Calculated properties

## Ca5Ni9P7 (space group P-6, #174)
r2SCAN meta-GGA results
lightness (L*): 72
a* coordinate in CIELAB color space: -1
CIE b*: 4
chroma (C*ab): 4

## Zr2Rh2Au (space group P4/mbm, #127)
r2SCAN meta-GGA results
lightness (L*): 74
a* coordinate in CIELAB color space: 2
CIE b*: -2
chroma (C*ab): 3

## YScPt (space group P-62m, #189)
r2SCAN meta-GGA results
lightness (L*): 71
a* coordinate in CIELAB color space: 2
CIE b*: 6
chroma (C*ab): 6

## ordered LaGe0.5Si0.5 (space group Amm2, #38)
r2SCAN meta-GGA results
lightness (L*): 72
a* coordinate in CIELAB color space: 1
CIE b*: 2
chroma (C*ab): 2

## Ni6SiAs (space group P4/mmm)
r2SCAN meta-GGA results
lightness (L*): 85
a* coordinate in CIELAB color space: -1
CIE b*: 8
chroma (C*ab): 8

## Ta4RhC2 (space group Cmcm, #63)
r2SCAN meta-GGA results
lightness (L*): 78
a* coordinate in CIELAB color space: 1
CIE b*: 5
chroma (C*ab): 5

## La3Rh2Ir (space group C2/m, #12)
r2SCAN meta-GGA results
lightness (L*): 74
a* coordinate in CIELAB color space: -2
CIE b*: -3
chroma (C*ab): 4

## YNi3Cu9 (space group C2/m, #12)
r2SCAN meta-GGA results
lightness (L*): 82
a* coordinate in CIELAB color space: 0.00
CIE b*: 2
chroma (C*ab): 2

## Zn2AlTe4 (space group P-42m, #111)
r2SCAN+rVV10 results
lightness (L*): 48
a* coordinate in CIELAB color space: -2
CIE b*: -13
chroma (C*ab): 13

## Ho2Al (space group Pnma, #62)
r2SCAN meta-GGA results
lightness (L*): 78
a* coordinate in CIELAB color space: -2
CIE b*: 4
chroma (C*ab): 5

## YZrAl2 (space group Pmmm)
r2SCAN meta-GGA results
lightness (L*): 77
a* coordinate in CIELAB color space: 1
CIE b*: 1
chroma (C*ab): 2

## CaTi2Pt2 (space group I4/mmm)
r2SCAN meta-GGA results
lightness (L*): 74
a* coordinate in CIELAB color space: -1
CIE b*: 6
chroma (C*ab): 6

## V6RhAl (space group Pm-3, #200)
r2SCAN meta-GGA results
lightness (L*): 85
a* coordinate in CIELAB color space: -1
CIE b*: 4
chroma (C*ab): 4

## Dy4MgRh (space group F-43m, #216)
r2SCAN meta-GGA results
lightness (L*): 80
a* coordinate in CIELAB color space: -2
CIE b*: -1
chroma (C*ab): 3

## YRh4In3 (space group R-3m, #166)
r2SCAN meta-GGA results
lightness (L*): 74
a* coordinate in CIELAB color space: 1
CIE b*: 0.00
chroma (C*ab): 2

## Sc2Zn4Al3 (space group Cmce, #64)
r2SCAN meta-GGA results
lightness (L*): 81
a* coordinate in CIELAB color space: 1
CIE b*: 2
chroma (C*ab): 3